Computed values

Compound	Space group	System	Functional	Result
Ra2ScO3F	I4mm	for T = 300 K	r2SCAN	lattice thermal conductivity (a) 5.2 W/(m K); lattice thermal conductivity (b) 5.2 W/(m K); lattice thermal conductivity (c) 2.8 W/(m K)
FeSeS	Pmn2_1	for T = 300 K	r2SCAN	lattice thermal conductivity (a) 34 W/(m K); lattice thermal conductivity (b) 25 W/(m K); lattice thermal conductivity (c) 27 W/(m K)
Nd3NbO7 (neodymium niobium oxide)	Pnma	for T = 300 K	r2SCAN	lattice thermal conductivity 2.6 W/(m K); isotopically pure lattice thermal conductivity 2.6 W/(m K); lattice thermal conductivity in 100 nm grains 2.1 W/(m K); lattice thermal diffusivity 1.1 mm²/s; isochoric heat capacity 2.30 MJ/(m³ K); heat capacity weighted anharmonic linewidth percent of frequency 3.3
PtP2O7	P21/c	at 300 K	r2SCAN	lattice thermal conductivity 7.7 W/(m K); isotopically pure lattice thermal conductivity 7.7 W/(m K); lattice thermal conductivity in 100 nm grains 4.0 W/(m K); lattice thermal diffusivity 3.6 mm²/s; isochoric heat capacity 2.11 MJ/(m³ K); heat capacity weighted anharmonic linewidth percent of frequency 1.3